Task: estimate the PET-MAD-S 1.6 (machine-learned potential) result for orthorhombic SnHfS₂Te₂ in No. 74.
Answer: cell volume V (Z = 4) 661.4 Å³

Q: What does GGA-PBEsol give for ScGa3N4 in P-43m?
A: The cell volume V (8 atoms) is 96.57 Å³.

Q: What does r²SCAN+rVV10 give for monoclinic SmNdTl₂Se₄ in No. 10?
A: The cell volume V (Z = 1) is 239.8 Å³.

Task: estimate the GGA-PBEsol result for orthorhombic ZnMgCd₂S₂Se₂ in No. 42.
Answer: cell volume V 796.3 Å³ and number of atoms in the cell 32

Task: estimate the GGA-PBEsol result for SnCo3Ge2 in P6/mmm.
Answer: cell volume V (6 atoms) 85.27 Å³ and volume per atom 14.21 Å³

Task: estimate the GGA-PBE result for tetragonal YLaN₂ in No. 123.
Answer: cell volume V (4 atoms) 67.25 Å³

Task: estimate the r2SCAN meta-GGA result for tetragonal ZrInMgN₃ in No. 99.
Answer: cell volume V (6 atoms) 88.38 Å³ and volume per atom 14.73 Å³

Q: What does GGA-PBE give for ScGeSi in F222?
A: The cell volume V (Z = 8) is 450.8 Å³.